Calculated properties

IrCu2 (P-62m) / HSE / cell volume 118.4 Å³ / number of atoms in the cell 9 / volume per atom 13.15 Å³
CaLaGaSi (Amm2) / vdW-DF3-opt1 / cell volume (8 atoms) 201.4 Å³
FeZrCl6 (P-31c) / r²SCAN+rVV10 / cell volume (16 atoms) 391.7 Å³
Tl3ThF7 (Cmcm) / r²SCAN+rVV10 / cell volume 1527 Å³ / number of atoms in the cell 88
Ga₂Al₂PN₃ (Pmm2) / GGA-PBEsol / cell volume (8 atoms) 102.7 Å³
Y₂Ag₂Mg₃ (C2/m) / r²SCAN / cell volume 326.3 Å³ / number of atoms in the cell 14
Cs₄TlCl₅ (I4) / GGA-PBEsol / cell volume (Z = 2) 783.7 Å³
Cd₃SnSe₄ (I4̄2m) / r²SCAN / cell volume 497.4 Å³ / number of atoms in the cell 16